Ag5Cr2F12 (C2/m)
functional: r²SCAN+U shifted to the HSE06 gap
photon energy hν at the 10 per micron onset of direct absorption: 1.98 eV
ideal solar cell efficiency for a 0.5 μm thick absorber with direct absorption only: 22.1 %

CrIr8 (I4/mmm)
functional: DFT (r2SCAN)
rigidity modulus: 227 GPa
Young's modulus E: 558 GPa
transverse contraction ratio: 0.23
density ρ: 20.9 g/cm³
modulus of hydrostatic compression: 344 GPa
universal elastic anisotropy index: 0.23

BN (boron nitride) (P-6m2), at 3 gigapascals
functional: HSE06+BSE
binding energy of the first direct exciton: 0.511 eV
energy of the first bright exciton: 5.149 eV
n at 589 nm including e–h interaction: 2.229
observed: BN (hexagonal, P63/mmc) at ambient pressure: exciton binding energy = 130 meV; BN (zincblende, F-43m) at ambient pressure: refractive index = 2.117 (nominally at 540-590 nm)

β-K2SO4-type barium orthosilicate, (001) face, outermost layer Ba, subsurface 2 O, from the bulk band edges
functional: hybrid DFT (HSE06)
E_vac − E_CBM: -1.38 eV

SrZn2Sb2 (Amm2)
functional: r²SCAN+rVV10
partial DOS of Sr 4d states at EF per eV and Sr atom: 0.039
partial DOS of Zn 3d states at EF per eV and Zn atom: 0.005
partial DOS of Sb 5s states at EF per eV and Sb atom: 0.00
partial DOS of Sb 5p states at EF per eV and Sb atom: 0.15

MnCo5Pt2 (I4/mmm)
functional: AM05
remark: doubtful: it includes the strain energy of another functional's geometry
ΔHf: -0.01 eV per atom

RbBiS2 (R-3m)
functional: r²SCAN+rVV10
closest Bi–S contact distance: 2.85 Å
closest Rb–S contact distance: 3.30 Å

Ba2RuHgN (P4/mmm)
functional: BEEF-vdW
near-Fermi-level density of states (DOS, window half-width ≈ 0.2 eV): 0.561 states/eV per atom